Calculations on orthorhombic Hf2PtAu in Cmmm with PBEsol (remark: doubtful: it relaxed to a cell whose proportions differ from the given one's by over 8%) yield a lowest q = 0 optical phonon frequency ν_opt (minus sign if imaginary) of -57.47 cm⁻¹.

With r2SCAN, we obtain for tetragonal BaMnCm2S5 in I4/mcm a shear modulus of elasticity of 33.8 GPa, a tensile modulus of 86.3 GPa, a Poisson's ratio σ of 0.28, a density ρ of 6.72 g cm⁻³, a bulk modulus of 64.2 GPa and a universal elastic anisotropy index of 0.08.